Q: What does r²SCAN give for trigonal GaNbF<sub>6</sub> in P312, no. 149?
A: The occupation n_4s per Ga atom is 1.9, the VBM-referenced center of mass of the occupied Ga 4s partial DOS is -0.97 eV, the occupation n_4p per Ga atom is 0.3, the VBM-referenced center of mass of the occupied Ga 4p partial DOS is -4.33 eV, the occupation n_4d per Nb atom is 2.2 and the VBM-referenced center of mass of the occupied Nb 4d partial DOS is -5.28 eV.